Simulation summary

Heusler MgNi2In; PET-OMat-S (machine-learned potential); volume of the unit cell (Z = 4): 235.4 Å³; volume per atom: 14.71 Å³
Ga6PAs4Sb (P3m1); DFT-LDA; volume of the unit cell: 275.4 Å³; number of formula units Z: 1